DFT results

With MACE-MPA-0 (machine-learned potential), we obtain for orthorhombic Ag₅CoSn₂ (space group Pmm2) a conventional cell volume (Z = 1) of 147.0 Å³ and a volume per atom of 18.38 Å³. Calculations on zincblende SnC with PET-OMAD-S (machine-learned potential) yield a conventional cell volume (8 atoms) of 127.5 Å³ and a volume per atom of 15.94 Å³. With r2SCAN+rVV10, we obtain for orthorhombic Na₂PtO₂ (space group Immm) a unit cell volume of 133.2 Å³ and a number of atoms in the cell of 10. Calculations on orthorhombic KGe₂N₃ (space group Cmc2₁) with r2SCAN yield a conventional cell volume of 313.2 Å³ and a number of formula units Z of 4. With HSE06+D3, we obtain for orthorhombic Zn₄(SH)S₃Cl (space group Pmn2₁) a conventional cell volume of 764.4 Å³ and a number of formula units Z of 4. Calculations on trigonal MnOs₈Cu (space group P3̄m1) with r2SCAN yield a unit cell volume of 277.2 Å³ and a number of atoms in the cell of 20. Calculations on tetragonal Li₂AgAsS₄ (space group I4̄2m) with PBEsol yield a unit-cell volume (16 atoms) of 324.4 Å³. With PBE, we obtain for trigonal ScGa₅N₆ (space group P3m1) a cell volume of 147.0 Å³, a number of atoms in the cell of 12 and a volume per atom of 12.25 Å³. With PBEsol, we obtain for hexagonal Sc₃GaN₄ (space group P6̄m2) a unit cell volume of 101.4 Å³, a number of formula units Z of 1 and a volume per atom of 12.67 Å³. With r2SCAN+D3(BJ)-ATM+SOC, we obtain for CsI2 (space group C2/m) a cell volume of 641.1 Å³ and a number of atoms in the cell of 12. With MACE-MPA-0 (machine-learned potential), we obtain for MgNiTh2N4 (space group Pmm2) (remark: doubtful: it relaxed to a cell whose proportions differ from the given one's by over 8%) a volume of the conventional unit cell (8 atoms) of 123.1 Å³. With WC, we obtain for cubic MgHf₃N₄ (space group Pm3̄m) a volume of the unit cell of 89.36 Å³, a number of atoms in the cell of 8 and a volume per atom of 11.17 Å³.